SrYCuSe3 (Cmcm); r²SCAN (remark: elastically unstable); elastic constant (C11) 119 GPa; elastic constant (C12) 34.1 GPa; elastic constant (C13) 22.0 GPa; elastic constant (C22) 78.5 GPa; elastic constant (C23) 30.3 GPa; elastic constant (C33) 98.3 GPa
AuCrSnSe3 (Cmcm); r²SCAN; elastic constant (C44) 19.6 GPa; elastic constant (C55) 25.5 GPa; elastic constant (C66) 27.0 GPa
henmilite (Ca2Cu[B(OH)4]2(OH)4); r²SCAN; elastic constant (C45) 2.8 GPa; elastic constant (C46) -2.8 GPa; elastic constant (C56) 2.5 GPa
Bi2ZnO6 (P42/mnm); r²SCAN; elastic constant (C11) 171 GPa; elastic constant (C12) 125 GPa; elastic constant (C13) 120 GPa; elastic constant (C33) 295 GPa; elastic constant (C44) 58.6 GPa; elastic constant (C66) 142 GPa
Cu3Si2 (R-3m); r²SCAN; elastic constant (C11) 183 GPa; elastic constant (C12) 117 GPa; elastic constant (C13) 95.0 GPa; elastic constant (C33) 313 GPa; elastic constant (C44) 66.0 GPa; elastic constant (C14) 1.6 GPa
Rh7Pt3 (C2/m); r²SCAN; elastic constant (C46) 1.8 GPa
MnP-type NiSi (Pnma); r²SCAN; elastic constant (C11) 299 GPa; elastic constant (C12) 175 GPa; elastic constant (C13) 97.1 GPa; elastic constant (C22) 244 GPa; elastic constant (C23) 153 GPa; elastic constant (C33) 251 GPa
Ta2RhSe6 (C2/m); r²SCAN+rVV10; elastic constant (C11) 43.7 GPa; elastic constant (C12) 20.6 GPa; elastic constant (C13) 38.0 GPa; elastic constant (C22) 136 GPa; elastic constant (C23) 22.6 GPa; elastic constant (C33) 62.1 GPa
MgV2O4 (I41/a); r²SCAN+U; elastic constant (C11) 270 GPa; elastic constant (C12) 114 GPa; elastic constant (C13) 144 GPa; elastic constant (C33) 244 GPa; elastic constant (C44) 93.3 GPa; elastic constant (C66) 53.7 GPa
Fe2PdO5 (C2/c); r²SCAN+U; elastic constant (C11) 277 GPa; elastic constant (C12) 155 GPa; elastic constant (C13) 154 GPa; elastic constant (C22) 337 GPa; elastic constant (C23) 126 GPa; elastic constant (C33) 310 GPa
Ta3MoGa2C2 (P3m1); r²SCAN; elastic constant (C11) 334 GPa; elastic constant (C12) 111 GPa; elastic constant (C13) 167 GPa; elastic constant (C33) 313 GPa; elastic constant (C44) 157 GPa; elastic constant (C14) 1.6 GPa
MnPtO4 (P21/c); r²SCAN+U; elastic constant (C44) 161 GPa; elastic constant (C55) 118 GPa; elastic constant (C66) 206 GPa; elastic constant (C15) 40.9 GPa; elastic constant (C25) -16.2 GPa; elastic constant (C35) 48.9 GPa